DFT results

At the r2SCAN level, ordered AlP0.4Sb0.6 in R3m, No. 160 shows a lowest zone-centre optic mode frequency (negative when imaginary) of 43.86 1/cm, a Tr(κL)/3 at 300 K of 26.72 W m⁻¹ K⁻¹, a κph(300 K) perpendicular to the c axis of 31.07 W m⁻¹ K⁻¹ and a κl,avg (300 K, no isotope scattering) of 27.20 W m⁻¹ K⁻¹.